{"compound": "LiBa3Ir2O9", "space_group": "P63/mmc", "method": "r2SCAN", "average atomic basin volume of lithium from Bader analysis [Å3]": 3.0, "average atomic basin volume of barium from Bader analysis [Å3]": 22.2, "average atomic basin volume of iridium from Bader analysis [Å3]": 10.8, "average atomic basin volume of oxygen from Bader analysis [Å3]": 12.9}
{"compound": "LiCa2CuH6", "space_group": "Fm-3m", "method": "r2SCAN", "average atomic basin volume of lithium from Bader analysis [Å3]": 3.0, "average atomic basin volume of calcium from Bader analysis [Å3]": 13.2, "average atomic basin volume of copper from Bader analysis [Å3]": 12.1, "average atomic basin volume of hydrogen from Bader analysis [Å3]": 8.7}
{"compound": "Zr3Zn4Se", "space_group": "I4/mcm", "method": "r2SCAN", "average atomic basin volume of zirconium from Bader analysis [Å3]": 15.6, "average atomic basin volume of zinc from Bader analysis [Å3]": 17.7, "average atomic basin volume of selenium from Bader analysis [Å3]": 22.9}
{"compound": "PtNi9V2", "space_group": "#123", "method": "r2SCAN", "average atomic basin volume of vanadium from Bader analysis [Å3]": 9.0, "average atomic basin volume of nickel from Bader analysis [Å3]": 11.0, "average atomic basin volume of platinum from Bader analysis [Å3]": 16.6}
{"compound": "Ir3Ce2Ge5", "space_group": "#72", "method": "r2SCAN", "average atomic basin volume of cerium from Bader analysis [Å3]": 19.7, "average atomic basin volume of iridium from Bader analysis [Å3]": 21.9, "average atomic basin volume of germanium from Bader analysis [Å3]": 16.0}
{"compound": "YAuSi3", "space_group": "P2/m", "method": "r2SCAN", "average atomic basin volume of yttrium from Bader analysis [Å3]": 15.4, "average atomic basin volume of gold from Bader analysis [Å3]": 24.7, "average atomic basin volume of silicon from Bader analysis [Å3]": 17.8}
{"compound": "CaY3Ag2", "space_group": "Pmc21", "method": "r2SCAN", "average atomic basin volume of calcium from Bader analysis [Å3]": 16.4, "average atomic basin volume of yttrium from Bader analysis [Å3]": 21.2, "average atomic basin volume of silver from Bader analysis [Å3]": 43.6}
{"compound": "AuSb", "space_group": "#63", "method": "r²SCAN+rVV10", "average atomic basin volume of gold from Bader analysis [Å3]": 22.8, "average atomic basin volume of antimony from Bader analysis [Å3]": 24.6}
{"compound": "Ga3Ag2Mg2", "space_group": "#12", "method": "r2SCAN", "average atomic basin volume of magnesium from Bader analysis [Å3]": 7.3, "average atomic basin volume of silver from Bader analysis [Å3]": 25.6, "average atomic basin volume of gallium from Bader analysis [Å3]": 21.0}
{"compound": "Cu2CoGeS4 (copper cobalt germanium sulfide)", "space_group": "#121", "method": "r2SCAN", "average atomic basin volume of copper from Bader analysis [Å3]": 13.3, "average atomic basin volume of cobalt from Bader analysis [Å3]": 12.9, "average atomic basin volume of germanium from Bader analysis [Å3]": 13.5, "average atomic basin volume of sulfur from Bader analysis [Å3]": 23.0}
{"compound": "Ba4N2ICl", "space_group": "#166", "method": "r²SCAN+rVV10", "average atomic basin volume of barium from Bader analysis [Å3]": 27.8, "average atomic basin volume of nitrogen from Bader analysis [Å3]": 21.9, "average atomic basin volume of iodine from Bader analysis [Å3]": 45.5, "average atomic basin volume of chlorine from Bader analysis [Å3]": 33.5}
{"compound": "Pd2MgLaGe2", "space_group": "#164", "method": "r2SCAN", "average atomic basin volume of lanthanum from Bader analysis [Å3]": 22.9, "average atomic basin volume of magnesium from Bader analysis [Å3]": 5.6, "average atomic basin volume of palladium from Bader analysis [Å3]": 22.6, "average atomic basin volume of germanium from Bader analysis [Å3]": 21.6}